First-principles data

## Na2OSb2Ti2 [I4/mmm, No. 139]
LAK results
remark: in its own antiferromagnetic order
net moment: 0.00 μB per formula unit

## Ag2NiCl6 [C2/m]
r2SCAN+U results
net moment: 0.00 μB per formula unit

## CrHf3N8Sc3 [R-3m, No. 166]
MVS results
remark: another spin order may be lower
net moment: 2.69 μB per formula unit

## rocksaline MgMoN2
r2SCAN+rVV10 results
net moment: 0.00 μB per formula unit